Computed values

Cr1 Mo1 N2 (P4/mmm, No. 123)
functional: GGA-PBE
remark: doubtful
cell volume V (4 atoms): 38.54 Å³

Br2 Nb1 (C2/m, No. 12)
functional: r²SCAN+rVV10
cell volume V: 1058 Å³
number of atoms in the cell: 36

ZnSiN2 (P3m1)
functional: r²SCAN+D3(BJ)
cell volume V: 41.45 Å³
number of atoms in the cell: 4

F6 Ta1 Zn1 (Immm, No. 71)
functional: GGA-PBEsol
cell volume V: 254.7 Å³
number of atoms in the cell: 16
volume per atom: 15.92 Å³

Co1 Pt1 Si4 (P4/mmm, No. 123)
functional: MACE-MPA-0 (machine-learned potential)
cell volume V (Z = 1): 87.31 Å³

LaY2Co2B2P3 (I4/mmm)
functional: GGA-PBEsol
cell volume V: 331.3 Å³
number of atoms in the cell: 20

Cd2 Mg1 Se1 Te2 (P3m1, No. 156)
functional: GGA-PBEsol
cell volume V (Z = 1): 189.4 Å³
volume per atom: 31.56 Å³

AuSn2 (Fm-3m)
functional: WC
cell volume V: 300.4 Å³
number of atoms in the cell: 12

Ge1 Hf1 Zn2 (P4/mmm, No. 123)
functional: GGA-PBEsol
cell volume V: 63.22 Å³
number of atoms in the cell: 4

V4Ge2C (P-62m)
functional: r²SCAN
cell volume V: 268.8 Å³
number of formula units Z: 3

NbN (P-62m)
functional: r²SCAN
cell volume V (6 atoms): 68.76 Å³

TlBi (P63/mmc)
functional: r²SCAN+rVV10
cell volume V (Z = 6): 373.7 Å³

Pt5Zn4Ga (Pmmm)
functional: r²SCAN
cell volume V (10 atoms): 142.7 Å³

S3 Se5 Ti1 W3 (P3m1, No. 156)
functional: PBE+D3(BJ)
cell volume V: 229.6 Å³
number of atoms in the cell: 12

Ge2 Hf1 Nb2 Ta1 (I4mm, No. 107)
functional: PET-MAD-S 1.6 (machine-learned potential)
cell volume V (Z = 2): 210.6 Å³

In1 Nb4 Ti2 Zr1 (P4mm, No. 99)
functional: r²SCAN+rVV10
cell volume V (Z = 1): 149.4 Å³

Co1 Ir1 Mn4 (P4/mmm, No. 123)
functional: r²SCAN
cell volume V: 79.86 Å³
number of formula units Z: 1
volume per atom: 13.31 Å³

CaIn2O4 (calcium indate) (Fd-3m, No. 227)
functional: HSE06
cell volume V: 796.3 Å³
number of atoms in the cell: 56
volume per atom: 14.22 Å³

Cu1 Mn2 Zn1 (P4mm, No. 99)
functional: r²SCAN
cell volume V: 54.12 Å³
number of atoms in the cell: 4
volume per atom: 13.53 Å³

Ag2 Cl3 Cs1 (Immm, No. 71)
functional: GGA-PBEsol
cell volume V (12 atoms): 324.6 Å³
volume per atom: 27.05 Å³

Ag1 S2 Y1 (Pmm2, No. 25)
functional: MS0
cell volume V: 85.23 Å³
number of formula units Z: 1

Ge1 Si1 (R-3m, No. 166)
functional: LDA
cell volume V (hexagonal axes, 24 atoms): 495.2 Å³

Ag4 Sb1 Te1 (R3m, No. 160)
functional: r²SCAN+rVV10
cell volume V (hexagonal axes, Z = 3): 412.4 Å³

Cs2SnGeTe4 (P21/c)
functional: r²SCAN+rVV10
cell volume V: 1333 Å³
number of formula units Z: 4

alpha-IrSn4
functional: r²SCAN
cell volume V (Z = 3): 350.1 Å³

C1 Pb1 Ta2 (P6_3/mmc, No. 194)
functional: r²SCAN
cell volume V: 131.8 Å³
number of formula units Z: 2

Rb1 Sc1 Te2 (R-3m, No. 166)
functional: PET-OMat-S (machine-learned potential)
cell volume V (hexagonal axes, Z = 3): 417.2 Å³
volume per atom: 34.77 Å³

CaRhGa6 (P4/mmm)
functional: r²SCAN
cell volume V (8 atoms): 147.8 Å³

Heusler LiAg2Sn (Fm-3m)
functional: r²SCAN
cell volume V: 289.9 Å³
number of formula units Z: 4

As4 Li4 Mg3 Zn1 (P-43m, No. 215)
functional: SCAN
cell volume V: 226.1 Å³
number of formula units Z: 1

Gd1 La1 Li1 Te3 (Cmcm, No. 63)
functional: GGA-PBE
cell volume V (24 atoms): 726.2 Å³

Hf2 La1 O7 Sc1 (C2, No. 5)
functional: GGA-PBEsol
cell volume V: 341.4 Å³
number of formula units Z: 2